Calculated properties

K5P3S8 in P1 by HSE06+D3 => conventional cell volume 404.6 Å³, number of formula units Z 1
NaScAsPO₇ in P1, no. 1 by r2SCAN => unit cell volume (Z = 1) 136.6 Å³
WNiPd₃ intermetallic in Cm, no. 8 by r2SCAN => unit-cell volume 140.3 Å³, number of atoms in the cell 10
Zr₃InC₂Sb in R3m, no. 160 by PBEsol => unit cell volume (hexagonal axes, Z = 3) 363.9 Å³, volume per atom 17.33 Å³
CuS₂ (copper disulfide) in Pa3̄, no. 205 by LDA => unit-cell volume (12 atoms) 181.1 Å³
AgCuHgSiTe₄ in I4̄, no. 82 by HSEsol => unit cell volume 459.4 Å³, number of formula units Z 2
Co₂Sb₂TeS in P2₁, no. 4 by MACE-MPA-0 (machine-learned potential) => cell volume V 230.3 Å³, number of atoms in the cell 12
double perovskite Ba₂UZnO₆ by r2SCAN => cell volume V (40 atoms) 592.4 Å³
Pt5Ag3 in Amm2 by PBEsol => conventional cell volume 247.9 Å³, number of atoms in the cell 16
HfZn₃ intermetallic in P3̄m1, no. 164 by r2SCAN => cell volume 1276 Å³, number of atoms in the cell 80
V₂O₃F₃ in P1, no. 1 by r2SCAN+U => cell volume V (Z = 3) 296.2 Å³
Zn2Ge2PAs3 in C2 by r2SCAN => unit cell volume 349.3 Å³, number of formula units Z 2
gallium vanadium oxide GaVO₃ in R3̄, no. 148 by r2SCAN+rVV10 => unit cell volume (hexagonal axes, Z = 6) 294.3 Å³
PbBr₄ (lead tetrabromide) in C2/m, no. 12 by r2SCAN => cell volume (Z = 2) 380.2 Å³
Ba₂CaSiO₅ in P4̄2m, no. 111 by PBEsol => cell volume V 147.5 Å³, number of formula units Z 1
HfGeN₂ in P6̄m2, no. 187 by PET-OMAD-S (machine-learned potential) => cell volume 48.51 Å³, number of atoms in the cell 4, volume per atom 12.13 Å³
Lu2In2GaN5 in R-3m by optB88-vdW => unit cell volume (hexagonal axes, Z = 3) 379.7 Å³, volume per atom 12.66 Å³
Rb₂IrBr₄F₂ in I4/mmm, no. 139 by r2SCAN+rVV10 => volume of the unit cell 498.1 Å³, number of formula units Z 2
α-VIr in Cmmm by r2SCAN => unit-cell volume 108.6 Å³, number of atoms in the cell 8, volume per atom 13.57 Å³
Sc2Au3In2 in R-3m by PBEsol => volume of the conventional unit cell (hexagonal axes, 21 atoms) 435.0 Å³
Si₅GeSn₄ in R3m, no. 160 by PET-MAD-S 1.6 (machine-learned potential) => unit cell volume (hexagonal axes) 783.1 Å³, number of formula units Z 3
face-centered cubic palladium by AM05 => unit cell volume (4 atoms) 58.21 Å³
cubic HfO2 in Fm-3m by WC => conventional cell volume (12 atoms) 128.1 Å³
CaBi2Ta2O9 in I4/mmm by r2SCAN => volume of the conventional unit cell (28 atoms) 372.9 Å³, volume per atom 13.32 Å³
Mg₂SnS₂Te in I4/mmm, no. 139 by PBEsol => unit cell volume 277.1 Å³, number of formula units Z 2, volume per atom 23.09 Å³
NiCuSn intermetallic in I4/mmm, no. 139 by PET-OMAD-S (machine-learned potential) => unit cell volume (12 atoms) 172.7 Å³, volume per atom 14.39 Å³
zirconium niobium nitride ZrNbN₂ in P3̄m1, no. 164 by PBE => volume of the unit cell (Z = 3) 137.1 Å³
lutetium scandium tantalum oxide LuScTa₂O₈ in P2, no. 3 by revPBE => unit cell volume (Z = 1) 150.6 Å³, volume per atom 12.55 Å³
TiGe₂N₄ in Fd3̄m, no. 227 by r2SCAN => cell volume (Z = 8) 578.5 Å³, volume per atom 10.33 Å³
MgTaRuCu intermetallic in F4̄3m, no. 216 by HSE06 => unit cell volume 239.1 Å³, number of atoms in the cell 16
TiC (titanium carbide) in P6₃/mmc, no. 194 by r2SCAN => unit cell volume 42.92 Å³, number of atoms in the cell 4
titanium niobium nitride Ti₄NbN₅ in I4/m, no. 87 by r2SCAN => unit-cell volume 195.0 Å³, number of atoms in the cell 20